C2ScTa [Pmmn] was studied in r2SCAN meta-GGA, where its volume equals 11.7 Å³ per atom.
Au2La5Sn [I4/mcm] was studied in r2SCAN meta-GGA, where its resistivity times mean free path along worst axis equals 36.1 ×10⁻¹⁶ Ω m² and its spin polarisation of current equals -12 %.
PtSi(101) on top of SrP(10-10) was studied in r²SCAN+rVV10 (remark: this method failed a lab check: work of separation), where its work of separation equals 1.89 J/m².
rubidium(I) oxide [P-3m1] was studied in r²SCAN+rVV10, where its net moment equals 0.00 μB per atom.
CaCu2S2 [Pnma] was studied in r²SCAN shifted to the HSE06 gap, where its refractive index at long wavelengths equals 2.72, its electronic permittivity equals 7.41, its refractive index at 589 nm equals 3.08, its birefringence at long wavelengths equals 0.104, its birefringence at 589 nm equals 0.068 and its onset of direct absorption at 1 per μm equals 2.03 eV.
V4Ni5Rh4 [I4/m] was studied in r2SCAN meta-GGA, where its absorption of a small sphere in water (400 to 700 nm) equals 7.2 μm²/μm³ and its absorption of a small sphere in water (700 to 1350 nm) equals 2.6 μm²/μm³.
Fr4CaP2 [R-3m] was studied in DFT (PBEsol), where its lowest optical phonon at the zone centre (negative if imaginary) equals 21.84 cm⁻¹.
Within r2SCAN meta-GGA, Ag12Al3Zn [P4/mmm] is found to have an interband ε2 (3 eV) of 6.2 and an interband ε2 (5 eV) of 4.1.